RuB (space group P63/mmc) by PBEsol+DMFT → electronic specific-heat coefficient γ 1.330 mJ/(mol K²)
CoPtSe4 (space group C2/m, No. 12) by r2SCAN+rVV10 → energy above the convex hull 27 meV/atom, cohesive energy of the solid 4.03 eV/atom, electronic DOS g(E_F) 0.24 per eV per atom, band value of the electronic specific heat coefficient 3.36 mJ/(mol K²), calculated density 8.25 g/cm^3, ΔE_f with SOC -0.374 eV/atom
CoTe (space group P4/nmm), sheet, 3 layers by PBEsol+DMFT → electronic specific-heat coefficient γ 7.326 mJ/(mol K²)
orthorhombic ruthenium diboride (RuB2) by r²SCAN → entropy of lattice vibrations at 50 K 1.2 J/(mol K), entropy of lattice vibrations at 100 K 6.6 J/(mol K), entropy of lattice vibrations at 200 K 22.5 J/(mol K), entropy of lattice vibrations at 298 K 39.0 J/(mol K), entropy of lattice vibrations at 600 K 79.8 J/(mol K), entropy of lattice vibrations at 1000 K 115.2 J/(mol K)
Cr2NiPd9 (space group P4/mmm, No. 123) by r²SCAN → energy above the convex hull 21 meV/atom, cohesive energy of the solid 4.14 eV/atom, electronic DOS g(E_F) 1.45 per eV per atom, band value of the electronic specific heat coefficient 41.2 mJ/(mol K²), calculated density 10.7 g/cm^3
YBS3 (space group P2_1/c, No. 14) by r²SCAN → C_V at 50 K 22.0 J/(mol K), C_V at 100 K 54.5 J/(mol K), C_V at 200 K 87.0 J/(mol K), C_V at 298 K 101.0 J/(mol K), C_V at 600 K 117.0 J/(mol K), C_V at 1000 K 121.5 J/(mol K)
Ca2Co3Ir2B4 (space group Fmmm) by r²SCAN → energy above the convex hull 90 meV/atom, cohesive energy of the solid 5.64 eV/atom, electronic DOS g(E_F) 0.50 per eV per atom, band value of the electronic specific heat coefficient 13.0 mJ/(mol K²), calculated density 8.51 g/cm^3, ΔE_f with SOC -0.416 eV/atom
Pd2Pt2Al (space group I4/mmm, No. 139), +2% axial strain in the [100] direction by PBEsol+DMFT → electronic specific-heat coefficient γ 11.850 mJ/(mol K²)
Sc6Zn2Ga (space group Immm, No. 71) by r²SCAN → energy above the convex hull 65 meV/atom, cohesive energy of the solid 3.64 eV/atom, electronic DOS g(E_F) 0.83 per eV per atom, band value of the electronic specific heat coefficient 17.73 mJ/(mol K²), calculated density 4.11 g/cm^3
Mn2Fe5Ni (space group Imm2) by PBEsol+DMFT → electronic specific-heat coefficient γ 51.232 mJ/(mol K²)
Si0.5B0.22Zn0.18Al0.1Ox glass by r2SCAN+rVV10 (remark: a learned potential made the glass; the cells have voids) → vibrational entropy at 300 K 1.86 k_B per atom, ZPE 102 meV/atom
VMo3N4 (space group P-6m2, No. 187) by PBEsol+DMFT → electronic specific-heat coefficient γ 12.408 mJ/(mol K²)